Simulation summary

Within PBEsol, KO3Zr (C2/m) (remark: doubtful) is found to have a harmonic average of the effective mass of holes over crystal directions of 2.693 m0. Within PBEsol, ordered In0.5Al0.5Sb (R3m) (biaxially strained by +2% in the (0001) plane, cell otherwise fixed) (remark: doubtful: the gap is so narrow that the bands may be inverted) is found to have a harmonic average of the effective mass of holes over crystal directions of 0.043 m0. GaKS3 (Cmc21) was studied in PBEsol (remark: doubtful), where its harmonic average of the effective mass of holes over crystal directions equals 0.715 m0. Within r²SCAN+D3(BJ)-ATM, Li2SnSrTe4 (I-42m) is found to have a harmonic average of the effective mass of holes over crystal directions of 0.506 m0. Within MVS, LiScSeTe (P3m1) is found to have a harmonic average of the effective mass of holes over crystal directions of 0.359 m0. ordered CdGe0.5Si0.5N2 (I-42m) (biaxially strained by +3% in the (001) plane, cell otherwise fixed) was studied in PBEsol (remark: doubtful: the gap is so narrow that the bands may be inverted), where its harmonic average of the effective mass of holes over crystal directions equals 1.483 m0. Within PBEsol, HfSnS4 (P21/m) is found to have a harmonic average of the effective mass of holes over crystal directions of 0.905 m0. Within revTPSS, MgN2Th (Pmmn) is found to have a harmonic average of the effective mass of holes over crystal directions of 1.187 m0. Within TASK, ordered ZnTe0.75Se0.25 (I4mm) is found to have a harmonic average of the effective mass of holes over crystal directions of 0.383 m0. Ga2N4ScY (P4mm) was studied in r2SCAN (remark: doubtful), where its harmonic average of the effective mass of holes over crystal directions equals 0.431 m0. Br2Cs2I2Pt (Pmm2) was studied in TM (remark: doubtful), where its harmonic average of the effective mass of holes over crystal directions equals 3.164 m0. Within r2SCAN, MgCd5Te6 (C222) is found to have a harmonic average of the effective mass of holes over crystal directions of 0.254 m0. Within rev-vdW-DF2, KRbGeAs2 (Ima2) is found to have a harmonic average of the effective mass of holes over crystal directions of 0.953 m0. Within r²SCAN+D3(BJ), ordered AlSeBr0.25Cl0.25I0.5 (P1) (cell parameters taken from Al4Te4BrClI2) (remark: doubtful) is found to have a harmonic average of the effective mass of holes over crystal directions of 1.062 m0. C6CoCs2N6Na (Fm-3m) (biaxially strained by +3.6% in the (001) plane, cell otherwise fixed) was studied in r2SCAN (remark: doubtful), where its harmonic average of the effective mass of holes over crystal directions equals 5.182 m0. Cd2PbSSe2 (Imm2) was studied in vdW-DF2 (remark: doubtful), where its harmonic average of the effective mass of holes over crystal directions equals 1.403 m0. Within SG4, C4H9N5 (C2/c) (-1.5% biaxial strain parallel to (001)) (remark: doubtful) is found to have a harmonic average of the effective mass of holes over crystal directions of 3.394 m0. Within LDA+SOC, Fr2CaCl4 (I4/mmm) (remark: doubtful) is found to have a harmonic average of the effective mass of holes over crystal directions of 1.542 m0. Within r²SCAN+D4, C10H4As2S2 (P21/c) is found to have a harmonic average of the effective mass of holes over crystal directions of 4.298 m0. Within r²SCAN+D3(BJ), AsF5Fr2O (I4mm) (remark: doubtful) is found to have a harmonic average of the effective mass of holes over crystal directions of 2.809 m0. Within OFR2, La5O9Y (P31m) is found to have a harmonic average of the effective mass of holes over crystal directions of 2.451 m0. Within WC, Cl4F2Rb2Si (C2/m) (remark: doubtful) is found to have a harmonic average of the effective mass of holes over crystal directions of 1.855 m0. GeS4Zn3 (Pmm2) was studied in PBEsol, where its harmonic average of the effective mass of holes over crystal directions equals 0.794 m0. ordered Sr3Al2As0.5P3.5 (P1) was studied in r2SCAN, where its harmonic average of the effective mass of holes over crystal directions equals 0.407 m0, its highest phonon frequency at q = 0 for the cell used in the calculation equals 407.6 cm^-1 and its mixing energy relative to Sr3Al2P4 and Sr3Al2As4 in the C2/c structure equals -3.099 meV/atom.